Li2InAlTe4 [I-4]; PET-MAD-S 1.6 (machine-learned potential); cell volume V: 505.1 Å³; number of atoms in the cell: 16; volume per atom: 31.57 Å³
thallium iron fluoride (Tl2FeF5) [#123]; PBEsol; cell volume: 148.4 Å³; number of atoms in the cell: 8
barium arsenide (BaAs3) [#12]; PBEsol; unit cell volume (Z = 4): 425.2 Å³; volume per atom: 26.57 Å³
CoNi3Pt4 [P1]; SevenNet-l3i5 (machine-learned potential); volume of the unit cell: 107.3 Å³; number of formula units Z: 1
barium bismuth antimonide (BaBiSb) [#187]; PBEsol; unit cell volume: 108.1 Å³; number of atoms in the cell: 3
zinc metasilicate [#161]; HSE06; cell volume (hexagonal axes): 251.3 Å³; number of formula units Z: 6
In5As2Sb3 [#119]; LAK; unit cell volume: 688.7 Å³; number of formula units Z: 2
SrLa7 intermetallic [#71]; r2SCAN; unit cell volume (16 atoms): 631.9 Å³
lithium aluminum germanide (LiAlGe) [#216]; MS2; conventional cell volume: 213.4 Å³; number of atoms in the cell: 12
hafnium tantalum nitride (HfTaN2) [#123]; PBEsol; cell volume: 43.51 Å³; number of formula units Z: 1
PbGeP2 [#122]; LDA; unit cell volume: 358.0 Å³; number of atoms in the cell: 16; volume per atom: 22.37 Å³
In2Al2PAs3 [#25]; MS1; unit-cell volume: 200.8 Å³; number of formula units Z: 1
Tl6WO12 [R-3]; r2SCAN+rVV10; volume of the conventional unit cell (hexagonal axes, Z = 3): 767.8 Å³
rock-salt barium monotelluride [#225]; LAK; conventional cell volume: 365.8 Å³; number of atoms in the cell: 8; volume per atom: 45.73 Å³
AgFeTiO4 [Imma]; PBE+U; unit-cell volume: 343.0 Å³; number of atoms in the cell: 28
ruthenium zinc germanide (Ru2ZnGe) [#123]; SevenNet-l3i5 (machine-learned potential); unit cell volume (4 atoms): 56.46 Å³
Y6P2Sb3As [#8]; PBEsol; cell volume V: 610.1 Å³; number of formula units Z: 2; volume per atom: 25.42 Å³
Ca5PdGa2 intermetallic [#140]; r2SCAN; unit-cell volume (Z = 4): 896.0 Å³
Ti7C3O5 [P3m1]; r2SCAN+rVV10; unit-cell volume (Z = 1): 154.0 Å³
cesium bismuth fluoride (CsBiF4) [#63]; r2SCAN; unit cell volume (Z = 4): 572.2 Å³
ditin trisulfide [#166]; r2SCAN+rVV10; unit cell volume (hexagonal axes): 346.1 Å³; number of formula units Z: 3; volume per atom: 23.07 Å³
Al2CS [I-42d]; PBEsol; volume of the unit cell (16 atoms): 242.9 Å³; volume per atom: 15.18 Å³
potassium manganese palladium fluoride (KMnPdF5) [#38]; r2SCAN+U; cell volume V: 233.3 Å³; number of atoms in the cell: 16
Sr3GeCl2 [#71]; r2SCAN+rVV10; conventional cell volume (Z = 2): 368.0 Å³